DFT results

La6Pt13In4 (No. 229)
functional: DFT (r2SCAN)
volume-normalised absorption cross-section of a small spherical particle in water over 400–700 nm: 15 μm²/μm³
volume-normalised absorption cross-section of a small spherical particle in water over 700–1350 nm: 5.1 μm²/μm³

Ag5AuTe6 (No. 12)
functional: r2SCAN+rVV10
volume-normalised absorption cross-section of a small spherical particle in water over 400–700 nm: 31 μm²/μm³
volume-normalised absorption cross-section of a small spherical particle in water over 700–1350 nm: 2.6 μm²/μm³

Ti2Mo5 (No. 166)
functional: DFT (r2SCAN)
volume-normalised absorption cross-section of a small spherical particle in water over 400–700 nm: 10 μm²/μm³
volume-normalised absorption cross-section of a small spherical particle in water over 700–1350 nm: 3.2 μm²/μm³

Sr2AgAu (No. 11)
functional: DFT (r2SCAN)
volume-normalised absorption cross-section of a small spherical particle in water over 400–700 nm: 36 μm²/μm³
volume-normalised absorption cross-section of a small spherical particle in water over 700–1350 nm: 8.4 μm²/μm³

Y2NiCu2 (No. 12)
functional: DFT (r2SCAN)
volume-normalised absorption cross-section of a small spherical particle in water over 400–700 nm: 21 μm²/μm³
volume-normalised absorption cross-section of a small spherical particle in water over 700–1350 nm: 5.2 μm²/μm³

Ti2Fe3Ir (No. 194)
functional: DFT (r2SCAN)
volume-normalised absorption cross-section of a small spherical particle in water over 400–700 nm: 12 μm²/μm³
volume-normalised absorption cross-section of a small spherical particle in water over 700–1350 nm: 3.7 μm²/μm³

YMgPd5Si2 (No. 123)
functional: DFT (r2SCAN)
volume-normalised absorption cross-section of a small spherical particle in water over 400–700 nm: 15 μm²/μm³
volume-normalised absorption cross-section of a small spherical particle in water over 700–1350 nm: 4.1 μm²/μm³

La2Pd6P3 (No. 189)
functional: DFT (r2SCAN)
volume-normalised absorption cross-section of a small spherical particle in water over 400–700 nm: 17 μm²/μm³
volume-normalised absorption cross-section of a small spherical particle in water over 700–1350 nm: 5.9 μm²/μm³

Ba2Au5Ga2 (No. 123)
functional: DFT (r2SCAN)
volume-normalised absorption cross-section of a small spherical particle in water over 400–700 nm: 22 μm²/μm³
volume-normalised absorption cross-section of a small spherical particle in water over 700–1350 nm: 8.0 μm²/μm³

HfBi2 (No. 140)
functional: r2SCAN+rVV10
volume-normalised absorption cross-section of a small spherical particle in water over 400–700 nm: 9.4 μm²/μm³
volume-normalised absorption cross-section of a small spherical particle in water over 700–1350 nm: 3.5 μm²/μm³

ZrNi15Ge4 (No. 123)
functional: DFT (r2SCAN)
volume-normalised absorption cross-section of a small spherical particle in water over 400–700 nm: 16 μm²/μm³
volume-normalised absorption cross-section of a small spherical particle in water over 700–1350 nm: 2.5 μm²/μm³

Hf2CuSb3 (P-4m2)
functional: DFT (r2SCAN)
volume-normalised absorption cross-section of a small spherical particle in water over 400–700 nm: 14 μm²/μm³
volume-normalised absorption cross-section of a small spherical particle in water over 700–1350 nm: 5.8 μm²/μm³

pentacopper silicide (Cu5Si) (No. 189)
functional: DFT (r2SCAN)
volume-normalised absorption cross-section of a small spherical particle in water over 400–700 nm: 23 μm²/μm³
volume-normalised absorption cross-section of a small spherical particle in water over 700–1350 nm: 3.3 μm²/μm³

CaCu6As4 (No. 139)
functional: DFT (r2SCAN)
volume-normalised absorption cross-section of a small spherical particle in water over 400–700 nm: 17 μm²/μm³
volume-normalised absorption cross-section of a small spherical particle in water over 700–1350 nm: 11 μm²/μm³

Zr3Pt3In2Al (No. 38)
functional: DFT (r2SCAN)
volume-normalised absorption cross-section of a small spherical particle in water over 400–700 nm: 13 μm²/μm³
volume-normalised absorption cross-section of a small spherical particle in water over 700–1350 nm: 3.9 μm²/μm³

ScCoSi3 (No. 107)
functional: DFT (r2SCAN)
volume-normalised absorption cross-section of a small spherical particle in water over 400–700 nm: 11 μm²/μm³
volume-normalised absorption cross-section of a small spherical particle in water over 700–1350 nm: 3.5 μm²/μm³

Zr9Pt11 (No. 87)
functional: DFT (r2SCAN)
volume-normalised absorption cross-section of a small spherical particle in water over 400–700 nm: 14 μm²/μm³
volume-normalised absorption cross-section of a small spherical particle in water over 700–1350 nm: 5.5 μm²/μm³

Pd4P (No. 88)
functional: DFT (r2SCAN)
volume-normalised absorption cross-section of a small spherical particle in water over 400–700 nm: 20 μm²/μm³
volume-normalised absorption cross-section of a small spherical particle in water over 700–1350 nm: 5.0 μm²/μm³

Ba3CuGa4 (No. 59)
functional: DFT (r2SCAN)
volume-normalised absorption cross-section of a small spherical particle in water over 400–700 nm: 18 μm²/μm³
volume-normalised absorption cross-section of a small spherical particle in water over 700–1350 nm: 5.5 μm²/μm³

BaYPd2Ga2 (No. 164)
functional: DFT (r2SCAN)
volume-normalised absorption cross-section of a small spherical particle in water over 400–700 nm: 33 μm²/μm³
volume-normalised absorption cross-section of a small spherical particle in water over 700–1350 nm: 4.3 μm²/μm³

Sr4Pd3Pt (No. 25)
functional: DFT (r2SCAN)
volume-normalised absorption cross-section of a small spherical particle in water over 400–700 nm: 21 μm²/μm³
volume-normalised absorption cross-section of a small spherical particle in water over 700–1350 nm: 6.9 μm²/μm³

HfNb2Mo3 (No. 123)
functional: DFT (r2SCAN)
volume-normalised absorption cross-section of a small spherical particle in water over 400–700 nm: 13 μm²/μm³
volume-normalised absorption cross-section of a small spherical particle in water over 700–1350 nm: 3.7 μm²/μm³

Nb5GaB2 (No. 140)
functional: DFT (r2SCAN)
volume-normalised absorption cross-section of a small spherical particle in water over 400–700 nm: 12 μm²/μm³
volume-normalised absorption cross-section of a small spherical particle in water over 700–1350 nm: 4.3 μm²/μm³

GeAsTe3 (P21/m)
functional: r2SCAN+rVV10
volume-normalised absorption cross-section of a small spherical particle in water over 400–700 nm: 8.4 μm²/μm³
volume-normalised absorption cross-section of a small spherical particle in water over 700–1350 nm: 3.2 μm²/μm³